| Compound | Symmetry | Case | Functional | Remark | Result | expt. |
|---|---|---|---|---|---|---|
| trigonal Cl6 Mn2 Sn1 | P$\bar{3}$1m, no. 162 | - | r²SCAN+U+rVV10 | - | elastic shear modulus 14.2 GPa; modulus of elasticity 38.1 GPa; Poisson's ratio (μ) 0.35; theoretical density 3.28 g cm⁻³; K 41.1 GPa; universal anisotropic index 1.2 | - |
| Y4ZnSe3 | I4/mmm | - | r2SCAN | metallic, and in good metals electrons carry most of the heat | B/G 1.67; longitudinal acoustic velocity 4.87 km s⁻¹; shear sound velocity 2.81 km s⁻¹; Debye velocity 3.12 km s⁻¹; θ$_{Debye}$ 321 K; κ$_{ph}$,min 0.70 W/(m K) | - |
| tetragonal Ru1 Sc1 Ta1 | I4/mmm, no. 139 | - | r2SCAN | - | reflectance (λ = 450 nm) 54 %; reflectance (λ = 550 nm) 51 %; reflectance (λ = 633 nm) 55 %; reflectance (λ = 650 nm) 55 % | - |
| amorphous 53.8In$_{2}$O$_{3}$-38.5GeO$_{2}$-7.7SnO$_{2}$ (mol%) | - | - | r²SCAN with HSE06's shift | a learned potential made the glass | RI at 633 nm 2.038 | - |
| tetragonal Na1 Po1 Tl1 | P4/nmm, no. 129 | - | r²SCAN+rVV10 | - | average Bader volume of Na 10.2 Å³; average Bader volume of Tl 36.4 Å³; average Bader volume of Po 53.5 Å³ | - |
| beta-BiB3O6 | P21/c | no spin | r2SCAN | - | theoretical density 5.17 g cm⁻³; E$_{coh}$ 5.98 eV atom⁻¹ | BiB3O6 (α, C2): density 5.033 g/cm³ (single crystal) |
| cubic Au3 Sb4 Tb3 | I$\bar{4}$3d, no. 220 | - | r²SCAN shifted to the HSE06 gap | - | absorption coefficient at 589 nm from direct transitions 79 per μm; photovoltaic efficiency limit of a 0.5 μm film from direct optical transitions 23.2 % | - |
| PtNb2S4Se2 | C2/m | - | rVV10 | - | density of states within about 0.2 eV of the Fermi energy 0.189 states/eV per atom | - |
| Co6InAs4 | P-6m2 | - | r2SCAN | - | V$_{zz}$ at the In nucleus -1.05 ×10²¹ V/m²; EFG asymmetry parameter η at the In site 0.03; magnitude of the In quadrupole coupling constant 19.5 MHz; highest nuclear quadrupole resonance frequency of indium 3.26 MHz | - |
| orthorhombic Cu4 Dy3 Sn4(011) | Immm, no. 71 | DyCu termination above Sn | r2SCAN | - | surface formation energy 1.03 J/m2 | - |
| rhombohedral Hf3 N4 | R$\bar{3}$m, no. 166 | - | r2SCAN | - | average partial charge on hafnium by Bader partitioning 2.41 e; average partial charge on nitrogen by Bader partitioning -1.81 e | - |
| monoclinic Ge3 S1 Se2 | C2/m, no. 12 | - | r2SCAN | - | distance between the nearest germanium and sulfur atoms 2.67 Å; distance between the nearest germanium and selenium atoms 2.73 Å | - |
| black P | Cmce | P vacancy, in the growth that favours it most | r²SCAN+rVV10 with HSE06 band edges | - | E$_{form}$ (E$_{F}$ at midgap) 1.57 eV | - |
| tetragonal As1 Co1 Zn1 | P4/nmm, no. 129 | - | r2SCAN | - | per-atom electron population of the occupied As(4p) states 4.1; occupied As 4p band centre relative to E$_{F}$ -4.48 eV | - |
| hexagonal Au5 Sr1 | P6/mmm, no. 191 | - | r2SCAN | - | bulk resistivity times mean free path along the axis where the product is largest 17.5 ×10⁻¹⁶ Ω m² | - |
| tetragonal Ir3 Ti2 Y1 | P4/mmm, no. 123 | - | r2SCAN | - | orbital-resolved DOS at E$_{F}$ for Y 4d (eV⁻¹ per Y atom) 0.22; orbital-resolved DOS at E$_{F}$ for Ti 3d (eV⁻¹ per Ti atom) 0.28; orbital-resolved DOS at E$_{F}$ for Ir 5d (eV⁻¹ per Ir atom) 0.14 | - |
| monoclinic Ba2 Cu1 Pt1 | P2$_{1}$/m, no. 11 | - | r2SCAN | - | imaginary part of the dielectric constant due to interband transitions at 0.5 eV 17; imaginary part of the dielectric constant due to interband transitions at 0.75 eV 12; imaginary part of the dielectric constant due to interband transitions at 1 eV 13; imaginary part of the dielectric constant due to interband transitions at 1.25 eV 17; imaginary part of the dielectric constant due to interband transitions at 1.5 eV 16; imaginary part of the dielectric constant due to interband transitions at 2 eV 11 | - |
| trigonal Cd2 Fe1 Li1 S4 Tl1 | P3m1, no. 156 | - | r2SCAN | - | volume per atom 23.0 Å^3/atom | - |
| BaRh2GaGe | I4mm | - | r2SCAN | - | unscreened free-electron (Drude) plasma energy 3.78 eV; minimum unscreened ħω_p over polarizations 3.16 eV; lowest plasmon frequency 12.11 eV; percentage of solar radiation absorbed by an opaque slab 48 %; visible light transmittance of a 10 nm film 29 %; hyperbolic spectral bandwidth Δ(ħω) 0.00 eV | - |
| RbMgUCl6 | P-31c | - | r²SCAN+U | - | average Bader volume of Rb 29.6 Å³; average Bader volume of Mg 5.6 Å³; average Bader volume of U 22.1 Å³; average Bader volume of Cl 35.5 Å³ | - |
| cubic Ir1 Sn1 Ti1 | F$\bar{4}$3m, no. 216 | - | r2SCAN | - | maximum local moment m$_{max}$ 0.60 μB; magnetic polarization J 0.19 T; modulus of the electron spin polarization P(E$_{F}$) 71 %; energy gain of the FM state over the most stable alternative spin configuration 30 meV per magnetic atom | - |
| tetragonal Cu1 Pd1 Pt2 | P4/mmm, no. 123 | - | r2SCAN | - | N(E$_{F}$) 1.39 per eV per atom | - |
| Ti$_{2}$SnC MAX phase | P6$_{3}$/mmc, no. 194 | - | r2SCAN | - | plasma energy ħω_p along a 5.2 eV; plasma energy along the c axis 3.3 eV | - |
| trigonal Hf2 Li6 N6 Zr1 | P$\bar{3}$1m, no. 162 | - | r2SCAN | - | hull distance 1 meV/atom; E$_{coh}$ 5.12 eV atom⁻¹; theoretical density 6.38 g cm⁻³; formation enthalpy with spin-orbit coupling -1.341 eV atom⁻¹ | - |